Within PBEsol, TiTa7Al2C6 (P3m1) is found to have a unit cell volume of 200.8 Å³ and a number of formula units Z of 1.
Within PET-OMat-S (machine-learned potential), C14 Mo2Co3Si is found to have a unit cell volume (Z = 2) of 144.5 Å³.
MgSrZnN2 (I4mm) was studied in LDA, where its unit cell volume equals 154.0 Å³, its number of atoms in the cell equals 10 and its volume per atom equals 15.40 Å³.
Within r²SCAN+D3(BJ), ZrTaNbMoS8 (Pmm2) is found to have a unit cell volume of 238.5 Å³ and a number of formula units Z of 1.
Within HSE06, Na2SiO3 (Cmc21) is found to have a unit cell volume (24 atoms) of 308.9 Å³.
Within PBEsol, Cu2ZnSnS4 (Ama2) is found to have a unit cell volume (32 atoms) of 625.4 Å³.
CoPt2 (I4/mmm) was studied in PBEsol, where its unit cell volume equals 81.79 Å³ and its number of atoms in the cell equals 6.
MnGeP2 (I-42d) was studied in r²SCAN+D3 (remark: D3 may have made this false), where its unit cell volume equals 323.4 Å³ and its number of formula units Z equals 4.
Within r2SCAN, perovskite Ti3AlC is found to have a unit cell volume of 72.40 Å³ and a number of formula units Z of 1.
Within r²SCAN+U, Cs2NiF5 (P4/mmm) is found to have a unit cell volume of 167.0 Å³ and a number of formula units Z of 1.
ordered In0.5Al0.5O (R32) was studied in r2SCAN, where its unit cell volume (hexagonal axes, 24 atoms) equals 337.2 Å³.
Within r2SCAN, KPaWO6 (Imma) is found to have a unit cell volume (36 atoms) of 634.3 Å³.
PbFCl-type SrFI was studied in PBEsol, where its unit cell volume (6 atoms) equals 156.8 Å³.
post-perovskite MgGeO3 was studied in rigid-ion Morse (force field), where its unit cell volume equals 187.9 Å³ and its number of formula units Z equals 4.
Within r2SCAN, Ag2Cu5 (I4/mmm) is found to have a unit cell volume of 183.9 Å³, a number of atoms in the cell of 14 and a volume per atom of 13.14 Å³.
Within r2SCAN, NaDyMgSe3 (P21/c) is found to have a unit cell volume (Z = 4) of 576.7 Å³.
CaCO3 (P-1) was studied in HSE06, where its unit cell volume equals 122.8 Å³ and its number of formula units Z equals 2.
Within r2SCAN, MgGa5O8 (F-43m) is found to have a unit cell volume of 595.8 Å³, a number of formula units Z of 4 and a volume per atom of 10.64 Å³.
Zr4AlC3 (P63/mmc) was studied in r2SCAN, where its unit cell volume equals 244.5 Å³ and its number of formula units Z equals 2.
Within PBEsol, YTaN2O (Pmc21) is found to have a unit cell volume (10 atoms) of 128.3 Å³.
Zn3SeTe2 (C222) was studied in PBEsol, where its unit cell volume (Z = 2) equals 280.3 Å³.
NbWO5 (I4mm) was studied in PET-OMat-S (machine-learned potential), where its unit cell volume (Z = 2) equals 269.8 Å³.
ZnAu2SiTe4 (I-4) was studied in HSE06, where its unit cell volume (16 atoms) equals 468.5 Å³ and its volume per atom equals 29.28 Å³.
TiSi15Se16S16 (P1) was studied in vdW-DF3-opt2, where its unit cell volume (48 atoms) equals 1183 Å³.